compound, symmetry, method, result
trigonal Ca3Mn2FeO9, No. 156, PBEsol, unit cell volume (Z = 1) 156.1 Å³
trigonal K3Tl(SeO3)2, No. 147, HSE06, unit-cell volume 240.1 Å³; number of atoms in the cell 12
rhombohedral CdInSbTe, No. 160, LDA, "unit cell volume (hexagonal axes, 12 atoms) 395.9 Å³; volume per atom 32.99 Å³"
monoclinic Pd4BiP, No. 8, r2SCAN, cell volume 412.7 Å³; number of formula units Z 4; volume per atom 17.20 Å³
In3AlO6, R3, HSE06, volume of the unit cell (hexagonal axes) 344.1 Å³; number of formula units Z 3; volume per atom 11.47 Å³
delafossite ScAgO2, -, PBE, cell volume (hexagonal axes) 169.1 Å³; number of formula units Z 3
rhombohedral NbW3S8, No. 166, LDA, unit cell volume (hexagonal axes) 615.9 Å³; number of atoms in the cell 36; volume per atom 17.11 Å³
AgO, C2/m, r2SCAN+D3(BJ), unit cell volume (8 atoms) 103.7 Å³; volume per atom 12.97 Å³
trigonal B3As2Sb, No. 156, SCAN, volume of the unit cell 90.35 Å³; number of formula units Z 1
tetragonal Hf3SnO8, No. 115, PBEsol, unit cell volume 131.9 Å³; number of atoms in the cell 12
ZrTi2GeO8, P-1, SevenNet-0 (machine-learned potential), unit cell volume 133.3 Å³; number of atoms in the cell 12
tetragonal In2TiFCl4, No. 123, PBEsol, cell volume V 205.4 Å³; number of formula units Z 1; volume per atom 25.68 Å³
Ba4Cl3FAt4, I-42m, HSE06+D3, unit cell volume 849.2 Å³; number of formula units Z 2
monoclinic FePt2, No. 12, r2SCAN, cell volume 86.23 Å³; number of atoms in the cell 6
rhombohedral NiB4, No. 166, r2SCAN, "unit-cell volume (hexagonal axes, 15 atoms) 109.1 Å³; volume per atom 7.274 Å³"
Bi2InTe4, R-3m, r2SCAN+rVV10, unit cell volume (hexagonal axes) 701.6 Å³; number of formula units Z 3
HfZr2VN4, P4mm, PBE, cell volume (8 atoms) 91.37 Å³
monoclinic Zn5Ga3Al3, No. 5, r2SCAN, volume of the unit cell (22 atoms) 365.2 Å³
trigonal InAl3P3As, No. 156, SCAN+rVV10, cell volume V 176.8 Å³; number of formula units Z 1
Ba3ZnCdSb4, Cm, PET-OMat-S (machine-learned potential), volume of the conventional unit cell (Z = 2) 635.1 Å³
hexagonal Li4FePt5, No. 187, r2SCAN, volume of the conventional unit cell (Z = 1) 137.4 Å³
cubic Mg4GeSiO8, No. 216, SCAN, cell volume (56 atoms) 540.3 Å³; volume per atom 9.649 Å³
tetragonal LaCoIn5, No. 123, r2SCAN, cell volume V 164.0 Å³; number of formula units Z 1; volume per atom 23.43 Å³
trigonal CsKNa2Te2, No. 164, PET-OMAD-S+D3(BJ) (machine-learned potential), volume of the unit cell 199.3 Å³; number of formula units Z 1; volume per atom 33.22 Å³